Calculated properties

formula; symmetry; theory; result
CaZrSe₂; P6₃/mmc, #194; HSE; "theoretical least direct gap 0.75 eV; density 5.42 g/cm³"
RbTaF₆; R3̄, #148; HSE; theoretical least direct gap 8.67 eV